Calculated properties

We ran BLYP on ZnPt2In (Pmm2) and found that its volume of the unit cell is 70.88 Å³ and its number of atoms in the cell is 4.
When Au2Sb (P63/mmc) is calculated with r2SCAN+SOC, the unit cell volume (Z = 2) is 130.1 Å³ and the volume per atom is 21.68 Å³.